Crystal	Theory	Remark	n-SBH [eV]	p-SBH [eV]	lab value
Ag/CdSe(0001) Schottky contact	r2SCAN with HSE06 band edges	this method failed a lab check: a barrier's change between two contacts on one III–V crystal; this method failed a lab check: a barrier's change between two nitrides or other such compounds on Si or Ge	0.332	1.08	Ag on CdSe: Schottky barrier for electrons = 0.43 eV (300 K)
1L PdS2 contacted by Ag(111)	r2SCAN+rVV10 with HSE06 band edges	this method failed a lab check: a barrier's change between two contacts, against spectra	0.435	1.802	-